Computed values

Task: estimate the r²SCAN+rVV10 result for CdMg4Te5 (space group P3m1).
Answer: E_form -0.93 eV atom⁻¹